Crystal & Theory & Interface energy [J/m²] \\
\hline
VNi2Ga/3C-SiC (001) & DFT (r2SCAN) & 1.80 \\
Ni5Ga3/ZnO (10-10) & DFT (r2SCAN) & 1.24 \\
Y3Si5/Si (001), with segregated La & DFT (r2SCAN) & 0.51 \\
V3Ge/SiGe (001) & DFT (r2SCAN) & 0.98 \\
ScIr2 on SiGe(001) & DFT (r2SCAN) & -0.31 \\
MgIn/SiGe (001) & DFT (r2SCAN) & 0.60 \\
LaOs2/4H-SiC (0001) & DFT (r2SCAN) & 1.09 \\
ZrRu2 on AlN(0001) & DFT (r2SCAN) & 1.43 \\
TiGe2/CdZnTe2 (001) & DFT (r2SCAN) & 0.91 \\
Pd2B/GaN (000-1) & DFT (r2SCAN) & 1.20 \\
Pd3P/O-terminated diamond (110) & DFT (r2SCAN) & 1.64 \\
ZrSi/BP (001) & DFT (r2SCAN) & 1.26 \\
Mg2Y/6H-SiC (0001) & DFT (r2SCAN) & 0.91 \\
V3Si/InAlAs2 (001) & DFT (r2SCAN) & 1.21 \\
HfSi2/Si (001), with segregated Ti & DFT (r2SCAN) & 0.77 \\
Mg2Cu on SiGe(001) & DFT (r2SCAN) & 0.51 \\